First-principles data

Q: What does r2SCAN give for Ga2Ni3Pt2 (C2/m)?
A: The μ0M is 0.15 T and the electron spin polarisation at εF is -27 %.

Task: estimate the r2SCAN+U result for F8FeH2Na2 (C2/m).
Answer: μ0M 0.33 T

Task: estimate the r2SCAN result for La2OSi2Y2 (I4/mmm).
Answer: μ0M 0.10 T and electron spin polarisation at εF 42 %

Q: What does r2SCAN+rVV10 give for AmCl4Cs2 (I4/mmm)?
A: The μ0M is 0.31 T.

Task: estimate the r2SCAN result for MnS4Ti2 (C2/m).
Answer: μ0M 0.28 T and electron spin polarisation at εF -81 %

Task: estimate the r2SCAN result for CdCsF6Rb2 (P-1).
Answer: μ0M 0.054 T and electron spin polarisation at εF -100 %

Q: What does r2SCAN+U+rVV10 give for Cl6CrTlY (C2)?
A: The μ0M is 0.18 T.

Q: What does r2SCAN+rVV10 give for FrMn5Te8 (C2/m)?
A: The μ0M is 0.59 T and the electron spin polarisation at εF is 99 %.